Calculated properties

C51H33Cl3O4S4 [P1] by r2SCAN+D3(BJ) (remark: doubtful: the cell isn't fully relaxed) → unit cell volume 1010 Å³, number of atoms in the cell 95
Pt2CuAl [Fm-3m] by PBEsol → unit-cell volume (16 atoms) 218.0 Å³
Eu4HgSnS6 [P-3m1] by PBE → volume of the conventional unit cell 304.0 Å³, number of formula units Z 1
SSe7Sn3V [P3m1] by LDA → unit cell volume (Z = 1) 272.3 Å³
CrFeB2 [Pmc21] by r²SCAN → unit cell volume (8 atoms) 66.80 Å³
Y2NiIn [Amm2] by r²SCAN → volume of the unit cell 192.1 Å³, number of atoms in the cell 8
CaNpO8P2 [C2] by r²SCAN → cell volume V 301.7 Å³, number of atoms in the cell 24
BN2V [P-6m2] by rVV10 (remark: not the ground state; doubtful) → volume of the unit cell (4 atoms) 47.92 Å³
GeNi [F-43m] by PBE → volume of the conventional unit cell 151.4 Å³, number of atoms in the cell 8
BaCaMgO6W [P1] by r²SCAN → unit cell volume 125.4 Å³, number of formula units Z 1
ordered Zr0.5Ti0.5O2 [I-4m2] by MACE-MPA-0 (machine-learned potential) → unit cell volume 161.0 Å³, number of atoms in the cell 12
HgMgS2 [R3m] by PBEsol → unit cell volume (hexagonal axes) 287.3 Å³, number of formula units Z 3
Hf2S6Ti [P-31m] by rev-vdW-DF2 → cell volume V (9 atoms) 188.2 Å³
Fe3Mn [Pm-3m] by PBEsol (remark: doubtful) → volume of the unit cell (4 atoms) 39.89 Å³
Cl2Co [P-3m1] by LDA → unit-cell volume (3 atoms) 54.59 Å³, volume per atom 18.20 Å³
AlGaIn2O6 [Cm] by PBEsol → volume of the conventional unit cell (20 atoms) 224.5 Å³, volume per atom 11.22 Å³
EuSnZn [Immm] by MACE-MPA-0 (machine-learned potential) → volume of the conventional unit cell (Z = 4) 310.6 Å³
BiBr5Sr4 [C2/m] by r²SCAN → unit cell volume 781.9 Å³, number of formula units Z 2
Ag3As11 [Cm] by HSE06 → unit-cell volume (28 atoms) 707.1 Å³, volume per atom 25.25 Å³
B4TaW3 [Pmm2] by PBEsol → conventional cell volume (8 atoms) 83.65 Å³
CoFeGaTi [F-43m] by r²SCAN → volume of the conventional unit cell (Z = 4) 190.9 Å³
Bi2CsF7 [P-3m1] by r2SCAN+rVV10 → unit cell volume (Z = 1) 159.1 Å³
gamma-AgI by GFN1-xTB (tight binding) → unit cell volume 287.7 Å³, number of formula units Z 4, volume per atom 35.97 Å³
cubic SrF2 [Fm-3m] by PBE+D3 → unit cell volume (Z = 4) 201.5 Å³